According to r2SCAN meta-GGA, Hf2FePt (Fm-3m) has a volume of the conventional unit cell (Z = 4) of 275.2 Å³ and a volume per atom of 17.20 Å³. According to GGA-PBEsol, LaSc₅SiSe₃S₂ (Cm) has a unit-cell volume of 485.9 Å³, a number of formula units Z of 2 and a volume per atom of 20.25 Å³. According to mBEEF, Fr₂Li₂ZnCuPo₄ (C222) has a cell volume of 681.7 Å³ and a number of formula units Z of 2. According to r2SCAN meta-GGA, RbCdZrF₇ (Cmcm) has a volume of the unit cell (Z = 4) of 644.8 Å³.